Task: estimate the r²SCAN+rVV10 result for Pmmn Cu3Sn(100) on P63mc AlN(11-20).
Answer: shortest nearest-neighbor distance across the interface 2.04 angstrom and interface dipole barrier 0.379 eV

Task: estimate the r²SCAN+rVV10 result for Cmcm Pd3Te2(110) on P-3m1 La2O3(0001).
Answer: shortest nearest-neighbor distance across the interface 2.21 angstrom and interface dipole barrier 0.94 eV

Task: estimate the r²SCAN+rVV10 result for Cmce Ga(100) on Fd-3m C(111), fit 2.
Answer: shortest nearest-neighbor distance across the interface 2.10 angstrom

Q: What does r²SCAN+rVV10 give for an AlPO4 (0001)/Sc2O2S (0001) stack?
A: The shortest nearest-neighbor distance across the interface is 1.73 angstrom.